{"formula": "CuMnAs", "sg": "Pmm2", "xc": "r2SCAN", "remark": "another spin order may be lower", "net moment [μB/formula unit]": 3.41}
{"formula": "Li₃Ti₄O₈", "sg": "Pmm2", "xc": "r2SCAN", "net moment [μB/formula unit]": 0.08}
{"formula": "GaGeS₃", "sg": "R3̄", "xc": "r2SCAN+rVV10", "net moment [μB/formula unit]": 0.00}
{"formula": "ZrTiNi₂Ge₂", "sg": "P4̄m2", "xc": "r2SCAN", "net moment [μB/formula unit]": 0.00}
{"formula": "BaBiPoTe₂", "sg": "P4/nmm", "xc": "r2SCAN+rVV10", "net moment [μB/formula unit]": 0.00}
{"formula": "Sr₃B₂Cr₃O₁₂", "sg": "P6̄2m", "xc": "PBE+U", "remark": "another spin order may be lower", "net moment [μB/formula unit]": 6.0}
{"formula": "Ti₃Nb₂", "sg": "I4/mmm", "xc": "optB86b-vdW", "net moment [μB/formula unit]": 0.00}
{"formula": "half-Heusler HoPtSb", "xc": "r2SCAN", "remark": "4f moments left out", "net moment [μB/formula unit]": 0.00}